DFT results

When NaCl-type dysprosium monosulfide is calculated with r2SCAN, the cell volume (8 atoms) is 166.6 Å³. We ran GFN1-xTB (tight binding) on rock-salt boron nitride and found that its cell volume is 43.70 Å³ and its number of formula units Z is 4.